Crystal & Space group & Theory & Result \\
\hline
Rb2SrMn4P4 & Amm2 & r²SCAN+rVV10 & unit cell volume 498.3 Å³; number of formula units Z 2; volume per atom 22.65 Å³ \\
Pd3Pt2Ni3 & R3m & PBEsol & unit cell volume (hexagonal axes, 24 atoms) 320.2 Å³ \\
NaSr2O6Cl & Fm-3m & MACE-MPA-0 (machine-learned potential) & unit cell volume (Z = 4) 486.3 Å³ \\
Ti2CSi & R-3m & RPBE & unit cell volume (hexagonal axes, 12 atoms) 161.1 Å³ \\
DyGd2Ni7C2 & P63/mmc & PBE+U & unit cell volume (Z = 2) 319.9 Å³; volume per atom 13.33 Å³ \\
ZnGa4 & P4/mmm & r²SCAN+rVV10 & unit cell volume 90.80 Å³; number of atoms in the cell 5 \\
MgCdSSe & P3m1 & MACE-MPA-0 (machine-learned potential) & unit cell volume 106.8 Å³; number of formula units Z 1 \\
InGaAs2 & P3m1 & PBEsol & unit cell volume (4 atoms) 101.8 Å³; volume per atom 25.44 Å³ \\
Ag2Al2STe3 & P1 & r²SCAN & unit cell volume 224.2 Å³; number of formula units Z 1 \\
HgBr2 & I-42d & r²SCAN+rVV10 & unit cell volume (12 atoms) 387.7 Å³ \\
Mn3Te4 & R-3m & rVV10 & unit cell volume (hexagonal axes) 546.4 Å³; number of atoms in the cell 21; volume per atom 26.02 Å³ \\
Ge & Im-3m & SCAN+rVV10 & unit cell volume 36.56 Å³; number of atoms in the cell 2 \\
CdZn3As4O14 & P21 & r²SCAN & unit cell volume 557.5 Å³; number of formula units Z 2 \\
Ca6SeTeS4 & C2 & HSE06 & unit cell volume (Z = 2) 605.1 Å³ \\
Cs2GeI3Br & Cmc21 & r²SCAN+rVV10 & unit cell volume (Z = 4) 1235 Å³ \\
Zr2SbN2 & P63/mmc & r²SCAN & unit cell volume 168.7 Å³; number of atoms in the cell 10 \\
La2Mg2Sb3 & R-3m & r²SCAN+rVV10 & unit cell volume (hexagonal axes, Z = 3) 640.3 Å³ \\
WMo2N3 & P-6m2 & r²SCAN & unit cell volume 120.6 Å³; number of atoms in the cell 12 \\
Fe6GaSi & P4/mmm & r²SCAN & unit cell volume 93.92 Å³; number of formula units Z 1 \\
L12-ordered CrPt3 & - & r²SCAN & unit cell volume (4 atoms) 59.13 Å³; volume per atom 14.78 Å³ \\
NiSi & P4/mmm & vdW-DF-cx & unit cell volume (2 atoms) 22.62 Å³ \\
RuCo4In2Ga & I4mm & PET-OMat-S (machine-learned potential) & unit cell volume 445.2 Å³; number of formula units Z 4 \\
SrYCo2O6 & Imm2 & r²SCAN & unit cell volume (20 atoms) 216.4 Å³; volume per atom 10.82 Å³ \\
theta-Al2O3 & C2/m & PBEsol & unit cell volume 188.5 Å³; number of formula units Z 4 \\